First-principles data

Task: estimate the PBE result for InAu2Eu in No. 225.
Answer: net magnetization 0.0 Bohr magnetons per atom

Task: estimate the r²SCAN result for Ta3Hf2YbGe3 in No. 139.
Answer: net magnetization 0.0 Bohr magnetons per atom